Calculated properties

When Ba3PtAs4 (Immm) is calculated with r²SCAN+rVV10, the states at Fermi level with spin-orbit coupling is 0.18 per eV per atom.

We ran r²SCAN on Mg₆PdAu₂ (P3̄m1) and found that its states at Fermi level with spin-orbit coupling is 0.30 per eV per atom.

When Sr2Pt4ZnGe3 (P-4m2) is calculated with r²SCAN, the states at Fermi level with spin-orbit coupling is 0.50 per eV per atom.

We ran r²SCAN+rVV10 on La₈CoIr₃ (R3̄m) and found that its states at Fermi level with spin-orbit coupling is 0.94 per eV per atom and its cohesive energy with spin-orbit coupling is 5.32 eV/atom.

When SrAu₅Al (I4̄m2) is calculated with r²SCAN, the states at Fermi level with spin-orbit coupling is 0.30 per eV per atom.

When MgPdPtCu (Pmmm) is calculated with r²SCAN, the states at Fermi level with spin-orbit coupling is 0.39 per eV per atom.

When Hf₂PdPt (Pmn2₁) is calculated with r²SCAN, the states at Fermi level with spin-orbit coupling is 0.57 per eV per atom.

When Ti₃VTe₆ (R3̄) is calculated with r²SCAN+rVV10, the states at Fermi level with spin-orbit coupling is 0.37 per eV per atom.

We ran r²SCAN+rVV10 on La₆BiSe₅ (C2/m) and found that its states at Fermi level with spin-orbit coupling is 0.52 per eV per atom.

When K3Pa4O12 (Im-3m) is calculated with r²SCAN, the states at Fermi level with spin-orbit coupling is 0.20 per eV per atom.

When Hf₂Bi (C2/m) is calculated with r²SCAN, the states at Fermi level with spin-orbit coupling is 0.38 per eV per atom.

When Tl₃CdBr₆ (P2₁/c) is calculated with r²SCAN+rVV10, the states at Fermi level with spin-orbit coupling is 0.36 per eV per atom.

When BiPdIrO₆ (P4₂nm) is calculated with r²SCAN, the states at Fermi level with spin-orbit coupling is 0.26 per eV per atom.

When Cs₂KNp₂S₇ (I4/mmm) is calculated with r²SCAN+rVV10, the states at Fermi level with spin-orbit coupling is 0.25 per eV per atom.

We ran r²SCAN on Ba₂Cu₃O₄I₂ (I4/mmm) and found that its states at Fermi level with spin-orbit coupling is 0.14 per eV per atom.

When Ca₂Rh₃Pt (R3̄m) is calculated with r²SCAN, the states at Fermi level with spin-orbit coupling is 0.72 per eV per atom and the cohesive energy with spin-orbit coupling is 4.80 eV/atom.